{"formula": "trigonal AlAs₃In₃N", "sg": "P3m1", "xc": "r2SCAN", "cell volume V (8 atoms) [Å³]": 188.6, "volume per atom [Å³]": 23.58}